HfV2W3 (space group Cmmm) / SevenNet-l3i5 (machine-learned potential) / conventional cell volume: 194.8 Å³ / number of atoms in the cell: 12
Ag2GeS3 (space group Cc) / hybrid DFT (HSE06) / unit cell volume (Z = 4): 540.0 Å³ / volume per atom: 22.50 Å³